Simulation summary

r2SCAN meta-GGA predicts that scacchite (MnCl2) in R-3m (remark: not the ground state) has a magnetic moment of 5.00 μB/formula unit. r2SCAN+U predicts that Nd2MgNiO6 in R-3 (remark: 4f moments left out) has a magnetic moment of 0.00 μB/formula unit. r2SCAN+rVV10 predicts that Ni3PdSb3 in Pmn21 has a total magnetic moment of 0.00 μB per formula unit. r2SCAN+rVV10 gives Ti2MnNiSi2 in P21/m a magnetic moment per formula unit of 0.00 μB. r2SCAN meta-GGA predicts that Er2ZnGe3 in Fmmm (remark: 4f moments left out) has a net magnetic moment per formula unit of 0.00 μB. HSE06 hybrid DFT predicts that GdFeC2 in Amm2 (remark: other calculations of this phase find no net moment) has a net magnetic moment of 9.06 μB per formula unit. GGA-PBEsol predicts that ZnMnSSe in R3m has a net magnetic moment of 0.00 μB/formula unit. GGA-PBE predicts that YNiAl4 in Cmcm has a net magnetic moment per formula unit of 0.00 μB. r2SCAN meta-GGA predicts that RhTi3Se6 in R-3 has a total spin moment of 0.00 μB/formula unit. r2SCAN+rVV10 gives HfTaTe in P4/nmm a net moment per formula unit of 0.00 μB. vdW-DF-C09 predicts that Rh2NiGe in Fm-3m (remark: other calculations of this phase find no net moment) has a net magnetic moment per formula unit of 0.96 μB. r2SCAN meta-GGA predicts that Co2PbSb3O8 in Ama2 has a magnetic moment of 0.00 μB/formula unit.